[HSE06 with spin–orbit coupling] CuMgInTe3 (Cm, #8): electrical conductivity per relaxation time σ/τ of the undoped material in its most conductive direction at 600 K = 2.2e-05 ×10¹⁸ per Ω m s, electrical conductivity per relaxation time σ/τ of the undoped material in its most conductive direction at 900 K = 0.0028 ×10¹⁸ per Ω m s, σ_2/τ (undoped, 600 K) = 1.6e-05 ×10¹⁸ per Ω m s, σ_2/τ (undoped, 900 K) = 0.0018 ×10¹⁸ per Ω m s, lowest principal conductivity over scattering time at 600 K without doping = 1.2e-05 ×10¹⁸ per Ω m s, lowest principal conductivity over scattering time at 900 K without doping = 0.0014 ×10¹⁸ per Ω m s
[r2SCAN+U] Ca3Mn2O7 (Cmc21): root-mean-square displacement of Ca along one axis at 0 K = 0.048 Å, root-mean-square displacement of Mn along one axis at 0 K = 0.034 Å, root-mean-square displacement of O along one axis at 0 K = 0.056 Å
[r2SCAN meta-GGA] Sr2Pd2Ga (Fdd2): unscreened Drude plasma energy = 2.39 eV, smallest principal value of unscreened ħω_p = 1.92 eV, lowest-energy plasmon = 7.31 eV, localised surface plasmon Q factor (−ε_1/ε_2) for 633 nm light = 0.57, total solar absorptance of an opaque surface = 41 %, visible transmittance T_vis at a film thickness of 10 nm = 41 %
[r2SCAN+rVV10] amorphous Ge19S32Sb49 (remark: a learned potential made the glass): harmonic specific heat at 500 K = 0.291 J/(g K), harmonic specific heat at 600 K = 0.293 J/(g K)
[PET-OMat-S (machine-learned potential)] V4CoZn (P4/mmm): lowest ω_opt(Γ) (< 0 if imaginary) = 66.45 cm^-1
[r2SCAN meta-GGA] Ta4AlC3 (P6_3/mmc, #194): Drude plasma frequency = 3.56 eV, rms Fermi velocity ⟨v_F²⟩^(1/2) = 4.20 ×10⁵ m/s, ρλ = 17.6 ×10⁻¹⁶ Ω m², smallest intraband plasma frequency = 3.19 eV, max. plasma freq. = 3.73 eV, ρ × λ (best axis) = 16.0 ×10⁻¹⁶ Ω m²
[HSE06 hybrid DFT] amorphous La0.1818Si0.1818O0.6364, substitutional Hf impurity at the La site (Hf_La), mean over sites (remark: this method failed its lab check; a learned potential made the glass): ε(0/1+) − E_v = 4.86 eV, E_c − ε(0/1+) = 0.97 eV, ε(1−/0) − E_v = 4.33 eV, E_c − ε(1−/0) = 1.50 eV, ε(1−/1+) − E_v = 4.60 eV, E_c − ε(1−/1+) = 1.24 eV
[r2SCAN+rVV10] LaSn2S4 (Cmcm): Drude plasma frequency = 2.42 eV, rms Fermi velocity ⟨v_F²⟩^(1/2) = 3.58 ×10⁵ m/s, ρλ = 32.4 ×10⁻¹⁶ Ω m², smallest intraband plasma frequency = 1.78 eV, max. plasma freq. = 3.00 eV, ρ × λ (best axis) = 23.4 ×10⁻¹⁶ Ω m²
[r2SCAN meta-GGA] Mg4IrPdSi2 (P-6m2, #187): root-mean-square displacement of Mg along one axis at 0 K = 0.057 Å, root-mean-square displacement of Ir along one axis at 0 K = 0.029 Å, root-mean-square displacement of Pd along one axis at 0 K = 0.036 Å, root-mean-square displacement of Si along one axis at 0 K = 0.050 Å
[r2SCAN+U] Rb2NiF6 (rubidium hexafluoronickelate(IV)) (Fm-3m, #225) (remark: without LO-TO splitting): maximum zone-center phonon frequency (no LO-TO splitting) = 646 cm^-1
[MACE-MPA-0 (machine-learned potential)] RhNiCu4 (P4/mmm, #123): Hill shear modulus = 57.84 GPa, Hill Young's modulus E_H = 153.7 GPa, elastic stiffness c11 = 245.6 GPa, elastic stiffness c12 = 85.80 GPa, elastic stiffness c13 = 131.0 GPa, elastic stiffness c33 = 169.5 GPa
[r2SCAN with HSE06 band edges] Mg6TiO8 (Fm-3m, #225), O self-interstitial (O_i), in the growth that favours it most: energy of defect formation with the Fermi level at the gap centre = 3.51 eV
[r2SCAN meta-GGA] Tm2BeB3C2 (Pmc2_1, #26): direction-averaged CLTE at 300 K (full QHA with r2SCAN) = 6.8 ppm/K, degree of cancellation of the positive thermal expansivity contribution by negative-γ phonon modes at T = 300 K (r2SCAN meta-GGA) = 0.00 %
[r2SCAN+rVV10] C2/c Y2SiO5(10-1) on R-3m CuRhO2(10-14): shortest nearest-neighbour distance across the interface = 1.67 Å
[r2SCAN meta-GGA] YSc5S6 (C2/m): Y 4d orbital occupancy per atom = 2.3, Sc 3d orbital occupancy per atom = 2.0, barycentre of the filled part of the Sc 3d band referenced to the Fermi energy = -3.56 eV, S 3p orbital occupancy per atom = 4.8, barycentre of the filled part of the S 3p band referenced to the Fermi energy = -5.66 eV
[r2SCAN meta-GGA] YAu6Al (C2/m, #12): avg. Bader charge (Y) = 1.85 e, avg. Bader charge (Au) = -0.61 e, avg. Bader charge (Al) = 1.80 e
[r2SCAN+rVV10 shifted to the HSE06 gap] Ba2TbInS5 (Cmc2_1, #36) (remark: 4f levels left out): calculated E_onset − E_g = 0.12 eV, direct absorption onset at α = 10 μm⁻¹ = 3.86 eV, optical absorption coefficient for vertical transitions at a wavelength of 589 nm = 0.00 per μm, η_max of an ideal 0.5 μm thick solar cell (direct transitions only) = 6.9 %
[r2SCAN+rVV10 shifted to the HSE06 gap] Cs2KScAt6 (Fm-3m, #225): direct absorption onset at α = 10 μm⁻¹ = 3.52 eV, optical absorption coefficient for vertical transitions at a wavelength of 589 nm = 0.00 per μm, η_max of an ideal 0.5 μm thick solar cell (direct transitions only) = 2.4 %
[r2SCAN meta-GGA] Mg4HfPt5 (P4/mmm): interband contribution to ε_2 at 0.5 eV = 88, interband contribution to ε_2 at 0.75 eV = 64, interband contribution to ε_2 at 1 eV = 33, interband contribution to ε_2 at 1.25 eV = 21, interband contribution to ε_2 at 1.5 eV = 15, interband contribution to ε_2 at 2 eV = 11
[r2SCAN meta-GGA] Pr2Ti3O8Cl2 (Pbcn, #60): electron density-of-states effective mass = 12 m₀, effective DOS N_c (T = 300 K) = 1e+21 cm^-3, splitting between the lowest and second-lowest conduction bands = 0.00 eV, effective mass of a hole (m*_h) = 2.2 m₀, valence-band density-of-states effective mass = 2.5 m₀, N_v at 300 K = 9.7e+19 cm^-3
[r2SCAN meta-GGA] LuPtSn (P-62m, #189): shear elastic modulus = 61.6 GPa, Young's modulus (Y) = 159 GPa, ν = 0.29, calculated density = 13 g cm⁻³, bulk modulus (K) = 126 GPa, universal anisotropy index A^U = 0.23
[r2SCAN with HSE06 band edges] ZrO2 covered by largely disordered Mo3Ca, with 7 O/nm² at the interface (remark: a learned potential made the glass; doubtful): p-type Schottky barrier = 4.197 eV
[r2SCAN meta-GGA] Ca2SnO2S2 (C2/m, #12), at 300 K: third-order anharmonic force in classically sampled thermal configurations as a percent of the harmonic force = 18, percentage contribution of four-phonon processes to the scattering of heat-carrying phonons = 12, percent of lattice heat conduction due to interband phonon tunneling = 6
[r2SCAN+rVV10] Ba3Ir (P6_3/mcm, #193): bulk modulus B = 9 GPa